formula & symmetry & functional & bulk modulus K [GPa] \\
\hline
lanthanum monoiodide & P6$_3$/mmc & PBEsol & 52 \\
CN$_2$Ta$_2$W & P3m1 & PBEsol & 372 \\